{"compound": "yttrium iridium germanide Y₄Ir₇Ge₆", "space_group": "Im-3m, No. 229", "method": "DFT (PBEsol)", "unit cell volume (Z = 2) [Å³]": 572.5, "volume per atom [Å³]": 16.84}